DFT results

C₄PaTh₃ in P4/mmm, (110) surface
functional: r²SCAN+rVV10
surface energy: 1.15 J m-2

Al₉CaRu₂ in P6/mmm
functional: r²SCAN
plasma energy: 2.75 eV
Fermi velocity v_F (rms): 4.62 ×10⁵ m/s
ρλ: 32.1 ×10⁻¹⁶ Ω m²
minimum unscreened plasma frequency: 2.15 eV
ω_p,max: 3.67 eV
ρλ product along the best axis: 19.5 ×10⁻¹⁶ Ω m²

ClIPb₂S in P3m1
functional: HSE
calculated smallest direct gap: 2.71 eV
calculated E_g (with SOC): 1.71 eV
calculated direct gap E_g,dir with spin-orbit coupling included: 2.01 eV

Hf3SiO8 in I-42m, Hf vacancy, site 4d at 0 0.5 0.25
functional: r²SCAN with HSE06 band edges
remark: further charges may be stable
N_unpaired (q = +1): 1
N_unpaired (q = 0): 0.00
N_unpaired (q = -1): 1
N_unpaired (q = -3): 1
N_unpaired (q = -4): 0.00

C₂H₆Ag₂N₁₂ in C2/c, CB electrons
functional: HSE06+SOC
remark: The electrons are so heavy that they may hop rather than move in bands, which the calculation assumes
(PF/τ)_max (300 K): 4.1 ×10¹⁰ W/(m K² s)
(PF/τ)_max (600 K): 4.2 ×10¹⁰ W/(m K² s)
(PF/τ)_max (900 K): 3.5 ×10¹⁰ W/(m K² s)

SrCu2Ga in R-3m
functional: r²SCAN+rVV10
shear elastic modulus: 30 GPa
Young's modulus E: 77 GPa

As₂Pd₄Y in P4₂/mnm
functional: r²SCAN
imaginary part of the interband dielectric function at 3 eV: 8.9
imaginary part of the interband dielectric function at 5 eV: 6.1

AlBa₂MgZn in Cm
functional: r²SCAN+SOC
average DOS within approximately ±0.4 eV of the Fermi level: 0.671 states/eV per atom
Ba₂Zn₂Al–Ba₂Mg₂Al mixing energy (Immm endmembers as reference): 19.49 meV/atom

Y4InS2 in Cmcm
functional: r²SCAN+rVV10
11 component of the elastic stiffness tensor in Voigt notation: 126 GPa
12 component of the elastic stiffness tensor in Voigt notation: 63.8 GPa
13 component of the elastic stiffness tensor in Voigt notation: 43.0 GPa
22 component of the elastic stiffness tensor in Voigt notation: 110 GPa
23 component of the elastic stiffness tensor in Voigt notation: 57.7 GPa
33 component of the elastic stiffness tensor in Voigt notation: 137 GPa

rock-salt SeYb
functional: r²SCANh
E_form: -2.33 eV per atom
measured: formation enthalpy = -443.9 kJ/mol (298 K, mean of second and third law, EuSe thermal functions used, Knudsen weight loss)

Ge₃Sb₂Se₃Te₃ in R3m
functional: rev-vdW-DF2
average volume per atom: 27.3 Å^3/atom

Cl₅MoORb₂ in I4mm, (110) plane strained biaxially by +1%
functional: DFT-LDA
remark: doubtful: the gap is so narrow that the bands may be inverted
hole conductivity effective mass (directional harmonic mean): 2.167 m_0

BaPd2S4 in P21/m
functional: PBE0-1/3
calculated direct gap E_g,dir: 3.311 eV

monoclinic O₂Zr, silicon incorporated on the zirconium sublattice adjacent to yttrium incorporated on the zirconium sublattice
functional: HSE
metastable (-/2-) double acceptor level above the valence band: 5.12 eV
metastable (-/2-) double acceptor level below the conduction band: 0.09 eV

La₄N₂S in C2/m
functional: r²SCAN
average Bader charge of La: 1.28 e
average Bader charge of N: -1.82 e
average Bader charge of S: -1.45 e

O₂ScY in R3̄m
functional: r²SCAN
localised surface plasmon Q factor (−ε_1/ε_2) for 633 nm light: 0.46
total solar absorptance of an opaque surface: 59 %
width of the hyperbolic region: 0.64 eV
average interband ε₂ between 800 and 2500 nm: 14

GeO₄Zr in C2/m
functional: GW (G0W0 from HSE06)
calculated direct gap E_g,dir: 6.737 eV
median ħω of optical transitions: 12.03 eV

BaCoMnO₅Y in P4mm
functional: r²SCAN+U
electric field gradient V_zz at Ba: 11.1 ×10²¹ V/m²
(V_xx − V_yy)/V_zz at the Ba site: 0.11
size of the Ba NMR quadrupolar coupling C_Q: 63.6 MHz
highest nuclear quadrupole resonance frequency of barium: 31.9 MHz
electric field gradient V_zz at Y: -0.58 ×10²¹ V/m²
(V_xx − V_yy)/V_zz at the Y site: 0.47

PbBi2Po4 in R-3m
functional: r²SCAN+rVV10
electron DOS effective mass: 0.072 m_0
effective density of states for electrons at T = 300 K: 4.8e+17 per cm³
ΔE to next CB: 0.62 eV
hole effective mass: 0.13 m_0
valence-band density-of-states effective mass: 0.15 m_0
hole effective density of states (Nv) at 300 K: 1.4e+18 per cm³

Ca2TeO5 in C2/c, at 600 K
functional: r²SCAN
phonon thermal conductivity (κ_ph): 2.5 W m⁻¹ K⁻¹
κ_L (isotopically pure): 2.5 W m⁻¹ K⁻¹
lattice thermal conductivity of a polycrystal with 100 nm grains: 2.2 W m⁻¹ K⁻¹
lattice thermal diffusivity: 0.83 mm²/s
isochoric heat capacity Cv: 3.00 MJ/(m³ K)
mode-heat-capacity-weighted average anharmonic linewidth as a percentage of frequency: 5.0

C14H14Cl2CuN2 in P-1
functional: r²SCAN+rVV10
magnetic moment per atom: 0.00 μB/atom

Cu₂SnTaTe₅ in P2/c
functional: r²SCAN+rVV10
magnetic moment per atom: 0.00 μB/atom

Cr₂MgSi₂ in I4/mmm, double counting: fixed, bands: pbesol, kelvin: 600
functional: PBEsol+DMFT at 600 K with a fixed double counting
magnetic-ion character at the poorer band edge in DMFT, set to 0 if gapless or if a wide band determines the gap: 0.00 %

B11 AgZr in P4/nmm
functional: r²SCAN
imaginary part of the interband dielectric function at 3 eV: 15
imaginary part of the interband dielectric function at 5 eV: 6.7